Crystal & Symmetry & Method & Result \\
\hline
HfPt2Zn3 & P6/mmm & DFT-r2SCAN & DOS at the Fermi level (SOC included) 0.54 per eV per atom; cohesive energy Ec including the spin-orbit interaction 4.09 eV atom⁻¹ \\
ordered Pt2Sn0.5Ge0.5 & C2/c & DFT-r2SCAN & DOS at the Fermi level (SOC included) 0.19 per eV per atom \\